{"formula": "open-framework silicon (Si24)", "xc": "r2SCAN, without spin-orbit coupling, at 300 K", "density-of-states mass of the electrons [mₑ]": 0.87, "density-of-states mass of the holes [mₑ]": 0.79}
{"formula": "C15 ZrNi2", "xc": "r2SCAN", "nearest neighbours (Ni–Ni) [Å]": 2.44, "nearest neighbours (Zr–Ni) [Å]": 2.87}
{"formula": "a-Ta0.57Al0.43Ox", "xc": "r2SCAN+rVV10", "remark": "a learned potential made the glass", "density [g/cm³]": 6.19}
{"formula": "cubic SrF2 (111)/hexagonal LaSeF (0001) interface", "xc": "r2SCAN+rVV10 with HSE06 band edges", "valence offset (film less substrate) [eV]": -5.41, "conduction offset (film less substrate) [eV]": 1.21}